Q: What does PET-MAD, by thermodynamic integration give for Y<sub>3</sub>Pa<sub>4</sub>C<sub>10</sub> (I4/mmm)?
A: The uMLIP-predicted melting point is 1862 K, the heat of fusion by a universal potential is 287 kJ/mol and the volume change on melting (universal potential) is 1.1 %.

Q: What does r2SCAN meta-GGA give for Mg2Au2Bi (P4/mbm)?
A: The formation energy relative to the convex hull is 88 meV/atom, the cohesive energy of the solid is 2.91 eV/atom, the N(E<sub>F</sub>) is 0.33 per eV per atom, the Sommerfeld constant without mass enhancement is 3.90 mJ/(mol K²), the theoretical density is 10.49 g/cm³ and the heat of formation with spin-orbit effects included is -0.387 eV/atom.

Q: What does PBEsol+DMFT give for Co<sub>4</sub>Ni<sub>5</sub> (I4/mmm)?
A: The electronic heat capacity coefficient is 184.68 mJ/(mol K²).

Q: What does r2SCAN meta-GGA give for ordered PdGa<sub>0.5</sub>Al<sub>0.5</sub> (P2<sub>1</sub>)?
A: The formation energy relative to the convex hull is 2 meV/atom, the cohesive energy of the solid is 4.45 eV/atom, the N(E<sub>F</sub>) is 0.25 per eV per atom, the Sommerfeld constant without mass enhancement is 1.18 mJ/(mol K²) and the theoretical density is 8.84 g/cm³.

Task: estimate the r2SCAN meta-GGA result for La<sub>5</sub>Ag<sub>2</sub>Au<sub>5</sub> (C2/m).
Answer: formation energy relative to the convex hull 66 meV/atom, cohesive energy of the solid 4.24 eV/atom, N(E<sub>F</sub>) 0.64 per eV per atom, Sommerfeld constant without mass enhancement 18.1 mJ/(mol K²), theoretical density 9.98 g/cm³ and heat of formation with spin-orbit effects included -0.719 eV/atom

Task: estimate the PBEsol+DMFT result for Co2PtNi4 (Imm2).
Answer: electronic heat capacity coefficient 133.42 mJ/(mol K²)

Task: estimate the r2SCAN meta-GGA result for CaAg<sub>2</sub>O<sub>4</sub> (I4<sub>1</sub>/a).
Answer: heat capacity at constant volume (50 K) 21.0 J/(mol K), heat capacity at constant volume (100 K) 58.8 J/(mol K), heat capacity at constant volume (200 K) 111.3 J/(mol K), heat capacity at constant volume (298 K) 137.9 J/(mol K), heat capacity at constant volume (600 K) 163.8 J/(mol K) and heat capacity at constant volume (1000 K) 170.8 J/(mol K)

Task: estimate the r2SCAN meta-GGA result for Sc<sub>5</sub>Se<sub>6</sub> (C2/m).
Answer: formation energy relative to the convex hull 0.0 meV/atom, cohesive energy of the solid 5.15 eV/atom, N(E<sub>F</sub>) 0.48 per eV per atom, Sommerfeld constant without mass enhancement 12.5 mJ/(mol K²) and theoretical density 4.84 g/cm³

Task: estimate the DFT (PBEsol) result for SrCa<sub>2</sub>As<sub>2</sub> (P-3m1).
Answer: lowest optical-branch frequency at the BZ center (negative for an imaginary mode) 96.79 cm⁻¹, ε<sub>∞</sub> (isotropic average) 7.497, mean linear thermal expansivity at room temperature 13.43 ppm/K, average Grüneisen parameter at room temperature 1.146, C<sub>p</sub> at room temperature 121.15 J/(mol K) and entropy at 298.15 K 188.50 J/(mol K)

Q: What does r2SCAN meta-GGA give for Cu9Al4?
A: The relative formation volume ΔV<sub>f</sub>/V<sub>elements</sub> is -3.79 %, the formation enthalpy is -288.2 kJ/mol, the energy above the convex hull of competing phases is -24.4 kJ/mol, the tensile modulus is 203.600 GPa, the bulk modulus B is 147.4 GPa and the elastic shear modulus is 80.2 GPa.

Task: estimate the r2SCAN meta-GGA result for Pt<sub>3</sub>AgP (C2/m).
Answer: formation energy relative to the convex hull 28 meV/atom, cohesive energy of the solid 4.96 eV/atom, N(E<sub>F</sub>) 0.32 per eV per atom, Sommerfeld constant without mass enhancement 3.80 mJ/(mol K²), theoretical density 14.43 g/cm³ and heat of formation with spin-orbit effects included -0.263 eV/atom

Q: What does r2SCAN meta-GGA give for MgZr<sub>2</sub>Rh<sub>2</sub> (Immm)?
A: The formation energy relative to the convex hull is 52 meV/atom, the cohesive energy of the solid is 5.44 eV/atom, the N(E<sub>F</sub>) is 0.70 per eV per atom, the Sommerfeld constant without mass enhancement is 8.25 mJ/(mol K²) and the theoretical density is 7.46 g/cm³.